First-principles data

According to HSE06+D3(BJ), monoclinic Hf3Se4Te2 (C2/m, no. 12) has a volume of the unit cell (Z = 2) of 459.0 Å³.
At the DFT-HSE06 level, AgInSeS (Pm) shows a unit cell volume (8 atoms) of 215.1 Å³.
At the DFT-r2SCAN level, orthorhombic AlAg3Mg2 (Cmmm, no. 65) shows a cell volume V of 414.5 Å³ and a number of atoms in the cell of 24.
According to MACE-MPA-0 (machine-learned potential), CsAuO (Cmcm) (remark: doubtful: it relaxed to a cell whose proportions differ from the given one's by over 8%) has a conventional cell volume of 402.4 Å³ and a number of atoms in the cell of 12.
At the SevenNet-0 (machine-learned potential) level, rhombohedral YInSc3N5 (R3m, no. 160) shows a unit cell volume (hexagonal axes, 30 atoms) of 372.3 Å³ and a volume per atom of 12.41 Å³.
According to DFT-r2SCAN, cubic Hf3Te (Pm-3n, no. 223) has a conventional cell volume of 170.1 Å³, a number of atoms in the cell of 8 and a volume per atom of 21.27 Å³.
At the DFT-r2SCAN level, rhombohedral ScNiO3 (R3, no. 146) shows a unit cell volume (hexagonal axes) of 304.5 Å³, a number of formula units Z of 6 and a volume per atom of 10.15 Å³.
According to SevenNet-0+D3(BJ) (machine-learned potential), Ca2NCl (P-3m1) has a unit-cell volume of 75.08 Å³, a number of atoms in the cell of 4 and a volume per atom of 18.77 Å³.
According to DFT-r2SCAN, orthorhombic GaMg2AgS4 (Pmn21, no. 31) has a cell volume of 354.9 Å³ and a number of formula units Z of 2.
According to r2SCAN+rVV10, monoclinic Sn2Zn2Sr (P21/m, no. 11) has a volume of the conventional unit cell of 238.4 Å³ and a number of formula units Z of 2.
At the vdW-DF3-opt2 level, orthorhombic NiNbTa (Ima2, no. 46) shows a cell volume of 184.8 Å³ and a number of atoms in the cell of 12.
At the DFT-PBEsol level, CsKCd2P2 (C2/m) shows a unit cell volume (12 atoms) of 351.7 Å³.